DFT results

## tetragonal Rb2OsBr5Cl in I4mm, #107
r²SCAN+rVV10 results
me* (∥ ab): 12 m0
electron effective mass along c: 5.6 m0

## triclinic C22H16N2O8 in P-1, #2
hybrid DFT (HSE06) results
computed electronic band gap: 3.23 eV

## KCaICl4 in Imma
HSEsol results
formation enthalpy: -1.72 eV/atom

## monoclinic Si(PO4)(OH) in C2/c, #15, n-type carriers
r²SCAN + SOC results
peak relaxation-time-normalized power factor at 300 K: 2.9 ×10¹⁰ W/(m K² s)
peak relaxation-time-normalized power factor at 600 K: 8.0 ×10¹⁰ W/(m K² s)
peak relaxation-time-normalized power factor at 900 K: 14 ×10¹⁰ W/(m K² s)

## orthorhombic CrOCl in Pmmn, #59
r²SCAN+U+rVV10 results
K/G: 1.40
longitudinal wave velocity: 5.19 km/s
transverse speed of sound: 3.14 km/s
mean acoustic wave velocity: 3.47 km/s
T_Debye: 412 K
κ_min: 1.0 W/m·K

## rhombohedral intermetallic Ba2CoIrGa6 in R-3m, #166
DFT (r2SCAN) results
computed electronic band gap: 0.00 eV

## ZrRh5Al4 in P4/mmm
DFT (r2SCAN) results
number of electrons in occupied 4d states per Zr atom: 2.9
occupied Zr 4d band centre relative to EF: -2.43 eV
number of electrons in occupied 4d states per Rh atom: 8.5
occupied Rh 4d band centre relative to EF: -3.15 eV
number of electrons in occupied 3p states per Al atom: 2.1
occupied Al 3p band centre relative to EF: -4.43 eV

## monoclinic Hf4Ti2C3P3 in C2/c, #15
DFT (r2SCAN) results
Vzz(Ti): 0.51 ×10²¹ V/m²
asymmetry parameter η of the Ti EFG tensor: 0.62
absolute value of the nuclear quadrupole coupling constant of titanium: 3.03 MHz
highest nuclear quadrupole resonance frequency of titanium: 0.623 MHz

## MgZrCl6 in P-31c, (0001) surface
r²SCAN+rVV10 results
E_vac − E_VBM: 8.54 eV

## Ba2MgIn in Cmcm
DFT (r2SCAN) results
logarithmic volume derivative of the magnetic moment: 1.15
bulk modulus of elasticity: 22.3 GPa

## SiO2 with a LuNb metal gate
r²SCAN with HSE06 band edges results
remark: a learned potential made the glass; doubtful
ΦBp: 6.004 eV

## orthorhombic Ag(NH3)2F·2NH3 in Pnna, #52
r²SCAN+rVV10 results
NN N–H separation: 1.01 Å
NN H–F separation: 1.84 Å
NN Ag–N separation: 2.09 Å

## Sr2AgUS5 in Cmc21
r²SCAN+rVV10 results
energy offset ΔE to the next same-spin valence band: 0.11 eV

## orthorhombic Hf2TiC2 (hafnium titanium carbide) in Pmmn, #59
DFT (r2SCAN) results
Ti spin moment magnitude (with SOC): 0.27 μB

## triclinic ScV2O6 (scandium vanadium oxide) in P-1, #2
HSE06, on the structure from r²SCAN+U, of the electrons alone, at long wavelengths results
HSE06 refractive index: 2.324
optical birefringence from the HSE06 hybrid functional: 0.346

## tetragonal ZnGaAlS4 (zinc gallium aluminum sulfide) in I-4, #82
DFT (r2SCAN) results
remark: signs depend on the cell's orientation
linear electrooptic coefficient r63 (ionic term): -0.32 pm/V
linear electrooptic coefficient r41 (ionic term): -0.28 pm/V
linear electrooptic coefficient r51 (ionic term): 0.05 pm/V
linear electrooptic coefficient r13 (ionic term): -0.02 pm/V